HSEsol run on Cd4BeSe5 (I-4, #82) finished: volume = 25.2 Å³/atom
DFT-r2SCAN run on Ga2GeO4 (Ama2, #40) finished: mean Bader charge (Ga) = 1.95 e, mean Bader charge (Ge) = 1.36 e, mean Bader charge (O) = -1.32 e
r2SCAN+rVV10 run on Cs2SiS3 (C2/m, #12), at T = 300 K finished: frequency below which heat is carried (50%) = 27 cm-1, frequency below which heat is carried (90%) = 70 cm-1
DFT-r2SCAN run on KPd(SO4)2 (C2/m, #12) finished: distance to the next valence band of its spin = 0.27 eV
DFT-r2SCAN run on 4H-silicon carbide, Al–P complex (AlSi–PC) finished: lowest energy found relative to the nearest pair (charge 0, 3.15 Å apart) = -0.11 eV, lowest energy found relative to the nearest pair (charge 0, 3.61 Å apart) = 0.05 eV, lowest energy found relative to the nearest pair (charge 0, 4.4 Å apart) = 0.14 eV
DFT-r2SCAN run on YTaSb (P4/nmm, #129) finished: resistivity from phonons at 300 K (in the basal plane) = 16.53 μΩ cm, resistivity from phonons at 300 K (along c) = 31.45 μΩ cm, electron-phonon coupling constant λ = 0.218, electrons' mean free path at 300 K = 10.43 nm
r2SCAN+rVV10 run on La4PtN2Te2 (C2/m) finished: bulk over shear modulus = 2.07, longitudinal sound speed = 3.68 km/s, transverse sound speed = 2.00 km/s, mean sound speed = 2.23 km/s, Debye temperature = 223 K, minimum lattice thermal conductivity = 0.48 W/(m K)
DFT-HSE06 run on Y2TaBiO8 (I-4m2, #119) finished: calculated band gap = 3.50 eV
AM05 run on CdHgZn2S4 (Cm, #8), uniaxial strain ε = +0.75% along [010] finished: calculated band gap = 0.97 eV
DFT-r2SCAN run on CuMg2GaS4 (I-42m, #121) (remark: signs depend on the cell's orientation) finished: ions' part of the Pockels coefficient (r63) = 0.90 pm/V, ions' part of the Pockels coefficient (r41) = 0.01 pm/V
DFT-r2SCAN run on CrCo7 (P-6m2, #187) (remark: metallic, and in good metals electrons carry most of the heat) finished: bulk over shear modulus = 1.95, longitudinal sound speed = 6.14 km/s, transverse sound speed = 3.39 km/s, mean sound speed = 3.78 km/s, Debye temperature = 508 K, minimum lattice thermal conductivity = 1.5 W/(m K)
r2SCAN+rVV10 run on CaF2(111) (Fm-3m) covered by Au2O3(100) (Fdd2) finished: work of separation = 0.46 J/m², shortest distance across = 2.05 Å, interface dipole = 0.79 eV
Boltzmann equation in PET-OMat, on a structure that the potential relaxed and DFT didn't, with Sr's mass set to 40.1 run on SrFeSiP3O12 (R3c), temperature: 300, mass of: Sr, mass: 40.1 finished: mean lattice thermal conductivity at 300 K by the Boltzmann equation in a learned potential, with one element's mass changed = 1.43 W/(m K), mean width of the phonons, as a share of their frequency, at 300 K by the Boltzmann equation in a learned potential, with one element's mass changed = 6.56 %
BLYP run on alpha-chromium finished: spin moment of Cr = 1.17 μB [measured: ordered moment 0.6 μB (bcc, for Cr, maximum of spin density wave)]
DFT-r2SCAN run on Cr4SnGeN2 (P-6m2, #187) finished: mean Bader basin volume (Cr) = 9.8 Å³, mean Bader basin volume (Sn) = 22.3 Å³, mean Bader basin volume (Ge) = 19.2 Å³, mean Bader basin volume (N) = 10.3 Å³
DFT-r2SCAN run on BaSr2Y6O12 (P-6, #174) (remark: signs depend on the cell's orientation) finished: piezoelectric strain coefficient (d11) = -1.0 pC/N, piezoelectric strain coefficient (d22) = 1.6 pC/N